Simulation summary

When BaSc2O4 (C2/c, no. 15) is calculated with DFT (r2SCAN), the energy above the convex hull is 0.0 meV atom⁻¹, the energy of cohesion is 6.67 eV atom⁻¹ and the ρ is 4.94 g cm⁻³.
We ran r2SCAN+rVV10 on C17H15NO2 (P-1, no. 2) and found that its energy above the convex hull is 188 meV atom⁻¹, its energy of cohesion is 5.16 eV atom⁻¹ and its ρ is 1.39 g cm⁻³.
When FrSeO2Cl (P21/m, no. 11) is calculated with r2SCAN+rVV10, the energy above the convex hull is 20 meV atom⁻¹, the ρ is 4.65 g cm⁻³ and the ΔHf (incl. SOC) is -1.337 eV atom⁻¹.
In experiments on ZnAl2S4 (wurtzite, P63mc), the density is 2.727 g/cm³ (calculated from lattice parameters). We ran DFT (r2SCAN) on ZnAl2S4 (I-4, no. 82) and found that its energy above the convex hull is 0.0 meV atom⁻¹, its energy of cohesion is 4.12 eV atom⁻¹ and its ρ is 2.81 g cm⁻³.
When Ca2Cu(Te2O4F2)(TeO3)2 (P-1, no. 2) is calculated with r2SCAN+U, the energy above the convex hull is 44 meV atom⁻¹, the ρ is 4.53 g cm⁻³ and the ΔHf (incl. SOC) is -1.854 eV atom⁻¹.
We ran r2SCAN+U on NaLaNiWO6 (P21/m, no. 11) and found that its energy above the convex hull is 0.0 meV atom⁻¹ and its ρ is 6.97 g cm⁻³.
We ran r2SCAN+rVV10 on CsAuPSeS2 (C2/m, no. 12) and found that its energy above the convex hull is 2 meV atom⁻¹, its energy of cohesion is 3.51 eV atom⁻¹, its ρ is 5.01 g cm⁻³ and its ΔHf (incl. SOC) is -0.674 eV atom⁻¹.
When C30H48O2 (P-1, no. 2) is calculated with r2SCAN+rVV10, the energy above the convex hull is 81 meV atom⁻¹, the energy of cohesion is 4.54 eV atom⁻¹ and the ρ is 1.19 g cm⁻³.